Computed values

* (100) defect chalcopyrite cadmium indium telluride surface (I$\bar{4}$, No. 82): r2SCAN meta-GGA surface energy γ 0.37 J m⁻²